{"formula": "MgIn3Ga3", "sg": "R-3, no. 148", "xc": "r2SCAN", "Vzz at the Mg nucleus [×10²¹ V/m²]": -0.24, "(Vxx − Vyy)/Vzz at the Mg site": 0.00, "magnitude of the Mg quadrupole coupling constant [MHz]": 1.15, "highest NQR transition frequency for Mg [MHz]": 0.345, "Vzz at the In nucleus [×10²¹ V/m²]": -2.19, "(Vxx − Vyy)/Vzz at the In site": 0.97}